Calculated properties

According to HSE, the (001) Ba3LiO9Ru2 surface (space group Cmcm, no. 63) (outermost layer BaO3, subsurface Ru, from the bulk band edges) has a VBM depth below vacuum of 5.24 eV.